r2SCAN+rVV10 gives NbTe3I (space group P-1) a cell volume V of 698.6 Å³ and a number of formula units Z of 4.
vdW-DF-cx predicts that Cd2ZnS2Se (space group Imm2) has a cell volume V of 296.0 Å³ and a number of atoms in the cell of 12.
PBEsol gives tetragonal MgCl2 (magnesium chloride) (space group I-42d, #122) a cell volume V of 370.1 Å³, a number of formula units Z of 4 and a volume per atom of 30.84 Å³.
MACE-MPA-0 (machine-learned potential) predicts that cubic Mg6Bi2N (space group Fm-3m, #225) has a cell volume V (Z = 4) of 750.3 Å³.
r2SCAN+rVV10 predicts that monoclinic RbK2F7 (space group C2/m, #12) has a cell volume V (20 atoms) of 314.0 Å³.
r2SCAN+rVV10 predicts that trigonal HfBO (space group P-3m1, #164) has a cell volume V (Z = 2) of 70.62 Å³ and a volume per atom of 11.77 Å³.
r2SCAN+rVV10 predicts that KNaPuSe3 (space group P21/m) has a cell volume V (Z = 2) of 336.8 Å³.
PBEsol predicts that Ni2Mo3O8 (space group P63mc) has a cell volume V (26 atoms) of 274.3 Å³.
r²SCAN gives monoclinic Sc2Zr4C3S3 (space group C2/c, #15) a cell volume V of 740.2 Å³ and a number of atoms in the cell of 48.
r²SCAN predicts that Li6AsPO8 (space group Pm) has a cell volume V (Z = 1) of 159.4 Å³ and a volume per atom of 9.964 Å³.
PBEsol gives RbKLiP (space group P21/m) a cell volume V (8 atoms) of 234.7 Å³.
SevenNet-l3i5 (machine-learned potential) gives orthorhombic Ti3IrPd2Ge2Si (space group Amm2, #38) a cell volume V (Z = 2) of 278.4 Å³.
MS2 predicts that cubic Ca4H7F (space group P-43m, #215) has a cell volume V of 160.0 Å³ and a number of formula units Z of 1.
PET-MAD-S 1.6+D3(BJ) (machine-learned potential) gives trigonal InGa2AlSb4 (space group P3m1, #156) a cell volume V of 240.2 Å³, a number of formula units Z of 1 and a volume per atom of 30.03 Å³.
r2SCAN+D3(BJ) predicts that beta-arsenic telluride (remark: doubtful: two programs disagree under rVV10) has a cell volume V (hexagonal axes) of 420.6 Å³ and a number of atoms in the cell of 15.
r²SCAN gives CHAsO (space group Pmn21) a cell volume V of 84.24 Å³ and a number of atoms in the cell of 8.
MEAM (force field) predicts that tetragonal MnFeCo2 (space group P4/mmm, #123) has a cell volume V of 45.94 Å³ and a number of atoms in the cell of 4.
r2SCAN+rVV10 predicts that ZrCl (space group P4/nmm) has a cell volume V of 95.20 Å³ and a number of atoms in the cell of 4.
PET-OMat-S (machine-learned potential) predicts that orthorhombic Ti2VC3 (space group Immm, #71) has a cell volume V of 117.1 Å³ and a number of atoms in the cell of 12.
r²SCAN predicts that tetragonal NaCuTeF (space group P4/nmm, #129) has a cell volume V of 163.9 Å³ and a number of formula units Z of 2.
r²SCAN predicts that hexagonal CaHf(BO3)2 (space group P6_3/m, #176) has a cell volume V (20 atoms) of 227.8 Å³.
r²SCAN predicts that SnNb2O6 (space group C2/c) has a cell volume V of 468.9 Å³ and a number of atoms in the cell of 36.
MACE-MPA-0 (machine-learned potential) predicts that tetragonal InCoCu2Sn8 (space group I4/mmm, #139) has a cell volume V of 582.5 Å³, a number of atoms in the cell of 24 and a volume per atom of 24.27 Å³.
HISS predicts that PbF2 (space group P4/nmm) has a cell volume V of 93.86 Å³ and a number of formula units Z of 2.